Calculated properties

r²SCAN+U gives CsMo3O8 [P-3m1] a unit cell volume (12 atoms) of 237.7 Å³.